Computed values

Formula & Space group & Method & Result \\
\hline
CaZn2TeO6 & R3 & r²SCAN & P_s 49.1 μC/cm2; switching energy barrier ΔE (upper limit) 38.7 meV/atom; upper bound to the double-well depth of the polar distortion -13.2 meV/atom; intrinsic coercive field E_c (upper bound) 31.6 MV/cm; E_nonpolar − E_polar -13.2 meV/atom \\
Tb3PS2 & No. 71 & GGA-PBEsol & average volume per atom 21.2 Å³ per atom \\